| crystal | space group | functional | colour CIELAB (L*) | colour CIELAB (a*) | colour CIELAB (b*) | colour CIELAB (C*) |
|---|---|---|---|---|---|---|
| Ca₂AuAs₂ | #12 | r2SCAN | 69 | 3 | -4 | 5 |
| SrMg₉Al₃ | #12 | r2SCAN | 92 | 0.00 | 0.00 | 0.00 |